First-principles data

When tetragonal Ba₄SbTe₂I (I4/mmm, #139) is calculated with PBEsol, the volume of the unit cell is 682.1 Å³ and the number of atoms in the cell is 16.
We ran optB88-vdW on rhombohedral In₃Al₂P₂As₃ (R3m, #160) and found that its volume of the unit cell (hexagonal axes, 30 atoms) is 779.4 Å³ and its volume per atom is 25.98 Å³.
We ran PBEsol on HfOsAs (P-62m) and found that its volume of the unit cell (Z = 3) is 144.2 Å³.
When rhombohedral RbK₂BiBr₆ (R3, #146) is calculated with r2SCAN+rVV10, the volume of the unit cell (hexagonal axes, Z = 3) is 1177 Å³ and the volume per atom is 39.22 Å³.
We ran r2SCAN on alpha2-Ti₃Al and found that its volume of the unit cell is 132.5 Å³, its number of atoms in the cell is 8 and its volume per atom is 16.56 Å³.
We ran PBEsol on rhombohedral NaSe (R3m, #160) and found that its volume of the unit cell (hexagonal axes) is 303.9 Å³ and its number of atoms in the cell is 12.
When monoclinic LaNiAl (C2/m, #12) is calculated with r2SCAN, the volume of the unit cell is 250.5 Å³ and the number of atoms in the cell is 12.
When pyrostilpnite Ag₃SbS₃ is calculated with r2SCAN+rVV10, the volume of the unit cell is 600.0 Å³ and the number of atoms in the cell is 28.
We ran HSE06 on tetragonal RbLiCdTe₂ (I4̄m2, #119) and found that its volume of the unit cell is 328.9 Å³ and its number of atoms in the cell is 10.
We ran r2SCAN on β-tungsten oxide (W₁₀O₂₉) and found that its volume of the unit cell is 1078 Å³ and its number of atoms in the cell is 78.
When Ga4CO4 (Cmc21) is calculated with MACE-MPA-0 (machine-learned potential), the volume of the unit cell is 506.0 Å³ and the number of formula units Z is 4.
When orthorhombic Nb₂Mo₂MnBeAlSi (Fmmm, #69) is calculated with r2SCAN, the volume of the unit cell (64 atoms) is 922.9 Å³ and the volume per atom is 14.42 Å³.